At the PET-OMat-S (machine-learned potential) level, intermetallic Y2IrNi3 (#166) shows a unit cell volume (hexagonal axes) of 287.8 Å³ and a number of atoms in the cell of 18.
At the HSE03 level, calcium iron sulfide (CaFe2S4) (#87) shows a unit cell volume of 331.6 Å³ and a number of atoms in the cell of 14.
At the MS2 level, intermetallic CaLi2 (#139) shows a unit cell volume of 163.6 Å³, a number of atoms in the cell of 6 and a volume per atom of 27.26 Å³.
At the LDA level, zinc-blende CdS (#216) shows a unit cell volume of 189.9 Å³, a number of formula units Z of 4 and a volume per atom of 23.74 Å³.
According to r2SCAN, lithium copper manganese telluride (LiCuMn7Te12) (#164) has a unit cell volume of 1139 Å³, a number of atoms in the cell of 42 and a volume per atom of 27.13 Å³.
According to PBEsol, hafnium niobium oxide (HfNbO4) (#4) has a unit cell volume (12 atoms) of 127.3 Å³.
According to r2SCAN, SrCuSbS3 (#11) has a unit cell volume (12 atoms) of 274.9 Å³.
At the PET-OMat-S+D3(BJ) (machine-learned potential) level, C18H12P4 (#2) shows a unit cell volume of 420.1 Å³, a number of atoms in the cell of 34 and a volume per atom of 12.36 Å³.